When FeUSe₃ (Cmcm, No. 63) is calculated with DFT-r2SCAN, the elastic constant (C11) is 152 GPa, the elastic constant (C12) is 48.9 GPa, the elastic constant (C13) is 60.5 GPa, the elastic constant (C22) is 84.6 GPa, the elastic constant (C23) is 56.3 GPa and the elastic constant (C33) is 147 GPa.